DFT-r2SCAN run on Ba5Ga2As in I4/mcm finished: number of electrons outside the atoms per formula unit = 0.09
HLE17 run on Ga2AlAs2Sb in P3m1, no. 156 finished: calculated band gap = 0.00 eV
DFT-r2SCAN run on AgRh2Sc3 in P4/mmm, no. 123 finished: unscreened intraband plasma energy = 4.79 eV, lowest unscreened intraband plasma energy over electric-field directions = 4.55 eV, lowest bulk plasmon energy = 11.31 eV, quasi-static Q_LSPR (−ε1/ε2) at 633 nm = 0.55, solar absorptance at zero transmittance = 42 %, T_vis of a 10 nm film = 49 %
DFT-r2SCAN run on BaCaGa2Si2 in P63/mmc finished: maximum ρλ over the transport axes = 34.0 ×10⁻¹⁶ Ω m²
DFT-r2SCAN run on Sn2RhLa4 in P21/m, no. 11 finished: Fermi-level density of states g(EF) in the presence of SOC = 0.42 per eV per atom
SOGGA run on AlCuBr4 in I-4, no. 82, constrained to the CuAlCl4 lattice (remark: without LO-TO splitting) finished: highest Γ-point phonon frequency = 399 cm-1
DFT-r2SCAN run on AlNi3Si2 in P6/mmm, no. 191 finished: net magnetic moment μ = 0.00 μB/atom
G0W0@r2SCAN run on gamma-PbCsI3 in Pnma, no. 62 finished: calculated G0W0 band gap = 4.06 eV
r2SCAN+U run on FeEu2SbO6 in C2/m, no. 12 finished: density of electronic states at εF = 0.97 per eV per atom
PET-OMat-S+D3(BJ) (machine-learned potential) run on SnCd2GeP4 in Aem2, no. 39 finished: bulk modulus = 64 GPa
r2SCAN+rVV10 run on NpCl3 in P63/m finished: K/G = 1.89, longitudinal sound velocity vL = 3.53 km/s, sound velocity vT (shear mode) = 1.97 km/s, mean sound velocity vm = 2.19 km/s, Debye temperature TD = 222 K, minimum phonon thermal conductivity = 0.48 W/m-K
DFT-HSE06 run on antimonselite (Sb2Se3) finished: calculated direct band gap = 1.44 eV, calculated band gap with SOC = 1.31 eV [expt.: smallest direct gap = 1.17 eV (orthorhombic, 298 K), band gap = 1.2 eV (orthorhombic)]
DFT-r2SCAN run on WCa2SrN4 in Pbca, no. 61 finished: bulk modulus = 79 GPa
r2SCAN + spin-orbit coupling run on HfZr2Ni4Sb4 in I-42m, electrons (remark: The undoped crystal's own electrons and holes change the coefficient by 10 μV/K or more up to 10¹⁸ per cm³ at 600 K and up to 10¹⁹ at 900 K, and the second set's often at heavier doping and lower temperature too. Those values hang on the gap, and on giving electrons and holes the same relaxation time. HSE06 gives these bands a gap of 0.82 eV) finished: Seebeck coefficient S at T = 900 K and doping concentration 1e+18 cm⁻³ = -206 μV/K, Seebeck coefficient S at T = 900 K and doping concentration 1e+19 cm⁻³ = -426 μV/K, Seebeck coefficient S at T = 900 K and doping concentration 1e+20 cm⁻³ = -326 μV/K, Seebeck coefficient S at T = 900 K and doping concentration 1e+21 cm⁻³ = -146 μV/K
r2SCAN+rVV10 run on Sn2Te2Se in R-3m, no. 166 finished: density of electronic states at εF = 0.40 per eV per atom
DFT-r2SCAN run on bixbyite In2O3 in Ia-3, Ge on In's site next to N on O's site (remark: the host may rearrange around Ge_In–N_O(+5); Ge_In–N_O(+5) may not be converged) finished: binding energy of the complex for Ge_{In}^• + N_{O}^•••• -> (Ge_{In}-N_{O})^••••• (positive means attraction) = -1.05 eV